Calculated properties

Compound  Symmetry  Theory  Result
RbV$_{2}$O$_{6}$H  C2/c  r2SCAN  electron density of states mass 7.8 m_e; effective density of conduction states at 300 K 5.4e+20 per cm³; distance to the next conduction band 0.00 eV; hole mass 15 m_e; hole density of states mass 20 m_e; effective density of valence states at 300 K 2.2e+21 per cm³
Na$_{2}$TlCl$_{3}$  Pmc2$_{1}$  optB86b-vdW  density 3.88 g/cm³; energy above competing phases 51 meV/atom